Within r²SCAN, CoAu7 intermetallic (space group I4/mmm) is found to have a net spin moment of 0.00 Bohr magnetons per atom.
Within r²SCAN, AsCe3Cl2S5 (space group Cc) is found to have a net spin moment of 0.27 Bohr magnetons per atom.
CsTa(PO4)2 (space group C2/m) was studied in r²SCAN, where its net spin moment equals 0.00 Bohr magnetons per atom.
Within r²SCAN, iron niobium sulfide (FeNb3S6) (space group P6_322) is found to have a net spin moment of 0.00 Bohr magnetons per atom.
MnPd5Pt3 intermetallic (space group P31m) was studied in r²SCAN, where its net spin moment equals 0.67 Bohr magnetons per atom.
copper iron tin selenide (space group I-42m) was studied in r²SCAN, where its net spin moment equals 0.00 Bohr magnetons per atom.
silver magnesium manganese oxide (Ag2MgMn2O6) (space group R-3) was studied in r2SCAN+U, where its net spin moment equals 0.55 Bohr magnetons per atom.
Within r2SCAN+rVV10, WMo2Sb4AsTe2 (space group I4/mmm) is found to have a net spin moment of 0.00 Bohr magnetons per atom.
lithium neptunium sulfide (LiNpS2) (space group I4_1/amd) was studied in r²SCAN, where its net spin moment equals 1.00 Bohr magnetons per atom.
Within HSE06, BiIn3Li3LuNi4Zr3 (space group Cm) is found to have a net spin moment of 0.00 Bohr magnetons per atom.
FePt5 (space group P-62m) was studied in r²SCAN, where its net spin moment equals 0.90 Bohr magnetons per atom.
Within r2SCAN+U, ClFe3O10Te3 (space group P2_1/c) is found to have a net spin moment of 0.00 Bohr magnetons per atom.
Within HSE06, Mn2SnSe4 (space group I-42m) (on the lattice of Mn2GeSe4) is found to have a net spin moment of 0.00 Bohr magnetons per atom.
As6Ni17O32 (space group P2/m) was studied in r2SCAN+U, where its net spin moment equals 0.00 Bohr magnetons per atom.
Fe2PtPd intermetallic (space group P4/mmm) was studied in HISS (remark: doubtful: it relaxed to a cell whose proportions differ from the given one's by over 8%), where its net spin moment equals 1.88 Bohr magnetons per atom.
lanthanum cobalt boride (LaCo4B) (space group P6/mmm) (ferromagnetic) was studied in TASK, where its net spin moment equals 0.66 Bohr magnetons per atom. In the lab, LaCo4B (CeCo4B type, P6/mmm) shows a saturation moment per atom of 0.533 μB.
Within r²SCAN, sodium plutonium oxide (Na3Pu4O12) (space group P-1) is found to have a net spin moment of 0.26 Bohr magnetons per atom.
KMnGa2(PO4)3·2H2O (space group C2/c) was studied in r2SCAN+U, where its net spin moment equals 0.20 Bohr magnetons per atom.
BiCaO6SrY (space group P-1) was studied in r²SCAN, where its net spin moment equals 0.00 Bohr magnetons per atom.
The (0 0 1) face of scheelite-type dysprosium orthovanadate (slab thickness = 8.3 Å) was studied in GGA-PBEsol, where its net spin moment equals 0.83 Bohr magnetons per atom.
Within r2SCAN+rVV10, sodium scandium magnesium boride (NaSc2Mg2B6) (space group P-6m2) is found to have a net spin moment of 0.00 Bohr magnetons per atom.
MoFe4 intermetallic (space group Fmmm) was studied in LDA (VWN), where its net spin moment equals 1.71 Bohr magnetons per atom.
The (1 1 0) face of potassium plutonium chloride (K2PuCl6) (space group C2/m) (slab thickness = 17.6 Å) was studied in HSE06, where its net spin moment equals 0.44 Bohr magnetons per atom.
Within r2SCAN+rVV10, ordered GeSe0.5S0.5 (space group Pm) is found to have a net spin moment of 0.00 Bohr magnetons per atom.
YSc2Al2 (space group P4/mbm) was studied in r²SCAN, where its net spin moment equals 0.00 Bohr magnetons per atom.
AsBrCl2Mn3 (space group Pm) (biaxially strained by -0.5% in the (010) plane) was studied in HSE06, where its net spin moment equals 2.14 Bohr magnetons per atom.
Within r²SCAN, gadolinium bismuth oxide (GdBiO3) (space group Cm) is found to have a net spin moment of 0.00 Bohr magnetons per atom.
Within r2SCAN+U, calcium nickel fluoride (CaNiF5) (space group C2/c) is found to have a net spin moment of 0.00 Bohr magnetons per atom.
Within HSE06, cadmium manganese oxide (Cd6MnO8) (space group Fm-3m) is found to have a net spin moment of 0.00 Bohr magnetons per atom.
Within r2SCAN+rVV10, Li2MgF4 (space group Pbam) is found to have a net spin moment of 0.00 Bohr magnetons per atom.
C16H16CuN2S4 (space group P2_1/c) was studied in r2SCAN+rVV10, where its net spin moment equals 0.03 Bohr magnetons per atom.
Within r²SCAN, TaVC2 (space group I41/amd) is found to have a net spin moment of 0.00 Bohr magnetons per atom.